PdCuAu (I4mm, No. 107) | r2SCAN | formation energy -0.1 eV/atom
Cr3NiSb4 (P-3m1) | r2SCAN | electrons per atom (filled shells, Sb 5p) 3.6 | band centre from the Fermi level (filled shells, Sb 5p) -3.37 eV
Zr3MoRu2 (P4/mmm, No. 123) | HSE06 | density of states within about 0.2 eV of the Fermi level 0.504 states/eV per atom
BiAgSeS (P3m1, No. 156), on the lattice of YAgSeS | LDA (remark: doubtful: the gap is so narrow that the bands may be crossed or inverted) | calculated band gap 0.0 eV
iron(110) on an aluminum fluoride (11−20) substrate | r2SCAN+rVV10 (remark: this method failed a lab check: a work of adhesion's change between two substrates) | work of separation 0.590 J/m² | work of adhesion (at most twice the metal's surface energy) 0.592 J/m² | contact angle 142 degrees
P4/mmm MnPd(110)/Fm-3m gold(110) interface, lattice match 3 | r2SCAN+rVV10 | work of separation 2.88 J/m² | shortest distance across 2.62 Å | contact potential -0.927 eV
(100)-oriented MoCoB surface (Pnma, No. 62), terminated by a half layer of Mo, with Co beneath | r2SCAN | work function 3.9 eV
Ti2Ni2SnSb (I-42d) | r2SCAN | interband ε2 (3 eV) 15 | interband ε2 (5 eV) 7.6
amorphous Nb40Ta30Ti30 oxide | r2SCAN+rVV10 (remark: a learned potential made the glass) | density 5.34 g/cm³
Cs2NiP2 (Cmcm, No. 63) | HSE06 | calculated least direct gap 1.94 eV | calculated band gap with spin-orbit coupling 1.59 eV
MoS3 (Imma), +2% biaxial strain in the (001) plane | CHGNet 0.3.0 (machine-learned potential) | lowest optical phonon at the zone centre (negative if imaginary) -178.5 cm⁻¹
C16H16O4S (P-1, No. 2) | r2SCAN+rVV10 | electrons per atom (filled shells, S 3p) 1.7 | band centre from the valence band top (filled shells, S 3p) -6.42 eV
SrGa2O(BO3)2 (R32), electrons | HSE06 with spin–orbit coupling | Seebeck coefficient at 900 K (doping 1e+18 per cm³) -560 μV/K | Seebeck coefficient at 900 K (doping 1e+19 per cm³) -362 μV/K | Seebeck coefficient at 900 K (doping 1e+20 per cm³) -176 μV/K
P4/nmm tin monoxide (001) on top of Pnma strontium stannate (010) | r2SCAN+rVV10 with HSE06 band edges | valence offset (film less substrate) 3.07 eV | conduction offset (film less substrate) -0.26 eV
A15 Ta3Au, Ag_Ta center, 1 in 24 | PBEsol (remark: doubtful: the average over energy may be far from the value at the Fermi level itself, and can even change the other way) | density of states within about 0.4 eV of the Fermi level 0.963 states/eV per atom
Li4CrO5 (C2/c, No. 15) | r2SCAN | electron effective mass 7.90 m_e